Calculated properties

monoclinic C₉H₁₁O₂N₃S [Cc] was studied in r2SCAN+D4, where its total magnetic moment equals 0.00 μB/formula unit.
Within r²SCAN, ThRu3Si2 [P6/mmm] is found to have a magnetic moment per formula unit of 0.00 μB.
Within HSE, cubic SrAcAlTiO₆ [F4̄3m] is found to have a magnetic moment per formula unit of 0.00 μB.
Within r2SCAN+rVV10, monoclinic Ga₂Se₅ [C2] is found to have a magnetic moment per formula unit of 0.00 μB.
tetragonal MoFePt₂ [P4/mmm] was studied in r²SCAN (remark: another spin order may be lower), where its total spin moment equals 3.53 μB/formula unit.
Within GGA-PBEsol, cubic Laves phase dysprosium dialuminide (remark: other calculations of this phase find no net moment) is found to have a total magnetic moment of 4.85 μB per formula unit.
Within r2SCAN+rVV10, cubic Ba₄TiBi₄ [P4̄3n] is found to have a magnetic moment of 0.00 μB per formula unit.
monoclinic La₄Y₂B₂N₇ [C2/m] was studied in r2SCAN+rVV10, where its net magnetic moment equals 0.00 μB per formula unit.
Within GGA-PBE, Pb2MnFeO6 [P4/mmm] (remark: another spin order may be lower) is found to have a total spin moment of 6.54 μB per formula unit.
Within r²SCAN, orthorhombic SrCaCu₂ [Amm2] is found to have a net moment of 0.00 μB/formula unit.
Within HSEsol, tetragonal AgGaSnSe₄ [I4̄] is found to have a total magnetic moment of 0.00 μB/formula unit.
tetragonal CeNiTeO₆ [P4₂nm] was studied in r2SCAN+U, where its net magnetic moment equals 0.00 μB per formula unit.
Within SCAN, rhombohedral Ba₂CoB₂O₆ [R3̄m] (remark: another spin order may be lower) is found to have a magnetic moment of 3.00 μB/formula unit.
tetragonal LiIn₄Se₅ [I4/m] was studied in r²SCAN, where its magnetic moment equals 0.00 μB/formula unit.
Within r2SCANh, orthorhombic Si₂SeS₃ [F222] is found to have a net magnetic moment of 0.00 μB per formula unit.
Within r2SCAN+D3(BJ), VAl5 [P6322] (remark: other calculations of this phase find no net moment) is found to have a total spin moment per formula unit of 0.81 μB.